First-principles data

With r2SCAN+rVV10, we obtain for monoclinic Zn(BF4)2 (space group C2/c) a rms displacement at 298 K (F, a) of 0.164 Å, a rms displacement at 298 K (F, b) of 0.187 Å and a rms displacement at 298 K (F, c) of 0.149 Å.

Calculations on a neutral Al vacancy in InAlSb2 (space group P-4m2) with r2SCAN+rVV10 yield a change of the net moment by a vacancy of 0.00 μB.

With r2SCAN+rVV10, we obtain for monoclinic RbCdBr2F (space group P21/m) an electrons per atom (filled shells, F 2p) of 5.8 and a band centre from the valence band top (filled shells, F 2p) of -1.94 eV.

Calculations on the neutral H interstitial (H_i) in monoclinic LiOsCl6 (space group C2/m) (calculated in a cell of 32 atoms) with r2SCAN+rVV10 yield a largest shift of a host atom of 0.342 Å.

Calculations on monoclinic Sn2SeS3 (space group Cm) with r2SCAN and r2SCAN+rVV10 yield a refractive indices for light polarised (at θ = 62° from z and φ = 0° from x) of 2.380, a refractive indices for light polarised (along c) of 2.837 and a refractive indices for light polarised (along b) of 2.846.

With r2SCAN, we obtain for monoclinic Al2PuCmO6 (space group Cm) an effective density of valence states at 300 K of 1.8e+20 per cm³, a distance to the next valence band of its spin of 0.56 eV and a distance to the valence top of the other spin of 2.06 eV.

With MS2, we obtain for tetragonal Ir4CoAl5 (space group P4/mmm) (-1.2% (001) biaxial strain) a magnetic moment of 0.07 μB per atom.

With r2SCAN, we obtain for AgHf4N3 (space group R-3m) a bulk modulus of 198 GPa.